Calculated properties

Compound; Space group; Method; Result
RuAg; P4/mmm; AM05; "volume of the conventional unit cell 29.92 Å³; number of atoms in the cell 2; volume per atom 14.96 Å³"
CsNi8Cu12Te4; P4/mmm; r2SCAN+rVV10; "volume of the conventional unit cell 419.5 Å³; number of formula units Z 1"
SiO4H4; I41/a; r2SCAN+rVV10; "volume of the conventional unit cell 372.2 Å³; number of formula units Z 4"
Al6N5Sb; P3m1; SevenNet-0 (machine-learned potential); "volume of the conventional unit cell 156.8 Å³; number of atoms in the cell 12"
Li2VO3; Cc; r2SCAN+U; "volume of the conventional unit cell 201.8 Å³; number of formula units Z 4"
CoRhSr2Si2; P-4m2; vdW-DF3-opt2; volume of the conventional unit cell (6 atoms) 137.4 Å³
SmRhO3; Pnma; DFT (r2SCAN); volume of the conventional unit cell (20 atoms) 237.2 Å³
Zn2AgAu; Fm-3m; PET-OMAD-S (machine-learned potential); "volume of the conventional unit cell (Z = 4) 242.5 Å³; volume per atom 15.16 Å³"
TiPdNiAl; F-43m; EAM (force field); volume of the conventional unit cell (16 atoms) 246.7 Å³
CdHf; P4/nmm; hybrid DFT (HSE06); "volume of the conventional unit cell 86.92 Å³; number of atoms in the cell 4"
neodymium hexaboride (NdB6); Pm-3m; HSE06+D3; volume of the conventional unit cell (Z = 1) 68.11 Å³
zinc diphosphide (ZnP2); Pna21; r2SCAN+rVV10; "volume of the conventional unit cell 233.5 Å³; number of formula units Z 4"